Computed values

Mg2Hg4Se3S3 (P1) by hybrid DFT (HSE06) -> computed band gap 1.3 eV
CuB4O7 (Cmcm), (010) surface, ending in O over 2 B (out of B2O4), Cu, 4 O (out of B2O4) and 2 O by DFT (r2SCAN) -> empty surface states below conduction bottom 1.25 eV, tensile surface stress averaged over directions 0.8 N/m
CaPdSb (Pnma), (201) surface by r2SCAN+rVV10 -> surface energy 1.0 J/m2
Hf4ZnSn (P4/nmm), 2 + 2 superlattice by DFT (PBEsol) -> bulk modulus 109 GPa
Aurivillius-phase Bi2W2O9 (#60) by G₀W₀@r2SCAN, before the exciton -> computed band gap by G0W0, before the exciton 3.88 eV
Al5P3Se3 (Pmm2) by hybrid DFT (HSE06) -> computed band gap 1.7 eV
LaCuSi (P63/mmc) by DFT (r2SCAN) -> resistivity rise at 300 K 0.36 % per K, resistivity at 77 K 7.8 μΩ cm, resistivity of 8nm wire along best of three axes at 300 K 68 μΩ cm, current weighted mean free path at 300 K 9.1 nm, Drude lifetime at 300 K 18 fs, electronic thermal conductivity by Wiedemann Franz at 300 K 15 W/(m K)
Ti4GeC3 MAX phase by DFT (r2SCAN) -> highest phonon frequency 713 cm-1, mean phonon frequency 391 cm-1, Debye temperature of the mean phonon frequency 751 K, widest phonon gap 82 cm-1, zero point energy 72.8 meV/atom, isochoric specific heat at 298 K 0.488 J/(g K)